Simulation summary

Task: estimate the r²SCAN+rVV10 result for triclinic CuBi3 in P-1.
Answer: magnetic moment 0.00 μB/formula unit

Q: What does r²SCANh give for triclinic Ag7HgMnGa7O8S8 in P1 (remark: the magnetic order is undecided)?
A: The magnetic moment is 5.00 μB per formula unit.

Q: What does r²SCAN+U give for triclinic V4OF11 in P1?
A: The total spin moment is 7.00 μB per formula unit.

Q: What does r²SCAN+rVV10 give for monoclinic Rb3Al11O18 in P21/m?
A: The total spin moment per formula unit is 0.00 μB.

Task: estimate the DFT (LDA) result for cubic CrMn2Ni in Fm-3m (remark: doubtful; another spin order may be lower).
Answer: magnetic moment per formula unit 3.8 μB

Q: What does DFT-r2SCAN give for monoclinic LiAc2BiO6 in P21/c?
A: The magnetic moment per formula unit is 0.00 μB.

Task: estimate the DFT-HSE06 result for trigonal KAgRuCl6 in P312 (remark: another spin order may be lower).
Answer: magnetic moment per formula unit 2.00 μB

Task: estimate the DFT-r2SCAN result for rhombohedral Li3LuY2As4 in R-3m.
Answer: total magnetic moment 0.00 μB per formula unit

Q: What does r²SCANh give for rhombohedral YFeO3 in R3c?
A: The magnetic moment is 0.00 μB/formula unit.

Q: What does DFT-r2SCAN give for tetragonal MnAgAl2 in P4/mmm (remark: other calculations of this phase find no net moment)?
A: The net magnetisation is 2.88 μB per formula unit.

Q: What does DFT-r2SCAN give for cotunnite SrF2?
A: The total spin moment per formula unit is 0.00 μB.

Task: estimate the PBE+U result for monoclinic Li5FeGe2O8 in C2 (remark: another spin order may be lower).
Answer: net magnetic moment 5.01 μB per formula unit

Q: What does DFT-PBE give for rhombohedral La2Cu11Ga6 in R-3m?
A: The magnetic moment is 0.00 μB per formula unit.

Q: What does DFT-r2SCAN give for rhombohedral TlBiO3 in R-3?
A: The total magnetic moment is 0.00 μB per formula unit.

Task: estimate the PW91 result for tetragonal Co3Ag in I4/mmm (remark: another spin order may be lower).
Answer: total spin moment 5.25 μB/formula unit

Q: What does DFT-HSE06 give for orthorhombic Al2Mo3O12 in Pbcn?
A: The magnetic moment is 0.00 μB per formula unit.

Q: What does OFR2 give for L10 MnRh in P4/mmm (remark: other calculations of this phase find no net moment)?
A: The net magnetisation is 4.07 μB per formula unit.

Q: What does DFT-r2SCAN give for cubic Fe5Ir3 in Im-3m?
A: The magnetic moment per formula unit is 18.38 μB.

Q: What does DFT-r2SCAN give for tetragonal ThTc2Si2 in I4/mmm?
A: The total magnetic moment per formula unit is 0.00 μB.

Q: What does DFT-r2SCAN give for monoclinic CuMg2InSe4 in Cm?
A: The magnetic moment is 0.00 μB per formula unit.

Task: estimate the DFT-r2SCAN result for orthorhombic ThVS3 in Pnma.
Answer: magnetic moment 0.00 μB/formula unit

Task: estimate the DFT-r2SCAN result for Mg2Mn3AlS8 in C2/m (remark: the magnetic order is undecided).
Answer: net magnetisation 3.83 μB per formula unit

Q: What does r²SCAN+rVV10 give for rhombohedral AuSiP in R3m?
A: The total spin moment per formula unit is 0.00 μB.

Task: estimate the DFT-r2SCAN result for monoclinic Ag2Cu3F8 in C2/m.
Answer: net magnetic moment 3.00 μB/formula unit